Simulation summary

According to r2SCAN, lithium-doped ZnO with a dopant concentration of 10^16.7 cm⁻³, grown at 725 °C with anion share 1 and a hydrogen partial pressure of 10^−2 bar (remark: hydrogen from H2 or its compound with the anion, whichever gives it the lower chemical potential) has a 300 K Fermi level of 0.226 eV, an acceptor ionization energy of 0.234 eV, a log₁₀ of the solubility C_sol in cm⁻³ of 20.55 and a thermodynamic supersaturation of -1.29 eV.